{"formula": "pyrite-type RuS2", "sg": "No. 205", "case": "P dopant on a S site (P_S), in the growth that favours it most", "xc": "r2SCAN with HSE06 band edges", "remark": "further charges may be stable", "formation energy with Fermi level in mid gap [eV]": 1.12}
{"formula": "YPS", "sg": "Pnma", "case": "S vacancy, site 4c at 0.49 0.25 0.69, in the growth that favours it most", "xc": "r2SCAN with HSE06 band edges", "remark": "further charges may be stable", "formation energy with Fermi level in mid gap [eV]": 1.51}
{"formula": "Cd2B2O5", "sg": "P-1", "case": "O vacancy, site 2i at 0.27 0.7 0.06, in the growth that favours it most", "xc": "r2SCAN with HSE06 band edges", "remark": "further charges may be stable", "formation energy with Fermi level in mid gap [eV]": 1.84}
{"formula": "Ba2BN2F", "sg": "No. 62", "case": "Si dopant on a B site (Si_B), in the growth that favours it most", "xc": "r2SCAN with HSE06 band edges", "formation energy with Fermi level in mid gap [eV]": 2.58}
{"formula": "BeGeN2", "sg": "I-42d", "case": "interstitial H, in the growth that favours it most", "xc": "r2SCAN with HSE06 band edges", "remark": "further charges may be stable", "formation energy with Fermi level in mid gap [eV]": 2.02}
{"formula": "SbAsTeSe2", "sg": "R3m", "case": "Se vacancy, site 3a at 0 0 0.39, in the growth that favours it most", "xc": "r2SCAN+rVV10 with HSE06 band edges", "remark": "further charges may be stable", "formation energy with Fermi level in mid gap [eV]": 0.95}
{"formula": "C16H10Cl4O6Zn", "sg": "P-1", "case": "O vacancy, site 2i at 0.17 0.54 0.57, in equilibrium with the phases into which the crystal would decompose", "xc": "r2SCAN+rVV10 with HSE06 band edges", "remark": "Its formation energy is below zero at every Fermi level, so either the crystal takes up this defect in bulk, or a competing phase that would limit it isn't listed", "formation energy with Fermi level in mid gap [eV]": -0.32}
{"formula": "Nb2MgO6", "sg": "No. 60", "case": "Al dopant on a Mg site (Al_Mg), in the growth that favours it most", "xc": "r2SCAN with HSE06 band edges", "remark": "further charges may be stable", "formation energy with Fermi level in mid gap [eV]": -1.24}
{"formula": "HfBa3F10", "sg": "No. 63", "case": "F self-interstitial (F_i), in the growth that favours it most", "xc": "r2SCAN with HSE06 band edges", "formation energy with Fermi level in mid gap [eV]": -1.21}
{"formula": "Zr3TiO8", "sg": "I-42m", "case": "interstitial O, in the growth that favours it most", "xc": "r2SCAN with HSE06 band edges", "remark": "further charges may be stable", "formation energy with Fermi level in mid gap [eV]": 2.64}
{"formula": "layered monoclinic GeSe2", "case": "N dopant on a Se site (N_Se), site 4e at 0.43 0.17 0.4, in the growth that favours it most", "xc": "r2SCAN+rVV10 with HSE06 band edges", "formation energy with Fermi level in mid gap [eV]": 2.37}
{"formula": "4H-SiC", "case": "Si self-interstitial (Si_i), in the growth that favours it most", "xc": "r2SCAN with HSE06 band edges", "remark": "further charges may be stable", "formation energy with Fermi level in mid gap [eV]": 8.07}
{"formula": "MoCu2Se4", "sg": "No. 111", "case": "Nb dopant on a Mo site (Nb_Mo), in the growth that favours it most", "xc": "r2SCAN+rVV10 with HSE06 band edges", "formation energy with Fermi level in mid gap [eV]": 0.54}
{"formula": "chalcopyrite CuAlSe2", "sg": "I-42d", "case": "Cr on Cu's site, in the growth that favours it most", "xc": "r2SCAN with HSE06 band edges", "formation energy with Fermi level in mid gap [eV]": 1.15}
{"formula": "skippenite (Bi2TeSe2)", "sg": "No. 166", "case": "Se self-interstitial (Se_i), in the growth that favours it most", "xc": "r2SCAN+rVV10 with HSE06 band edges", "remark": "further charges may be stable", "formation energy with Fermi level in mid gap [eV]": 1.51}
{"formula": "SrBa4O5", "sg": "No. 87", "case": "Pr dopant on a Sr site (Pr_Sr), in the growth that favours it most", "xc": "r2SCAN with HSE06 band edges", "formation energy with Fermi level in mid gap [eV]": -1.84}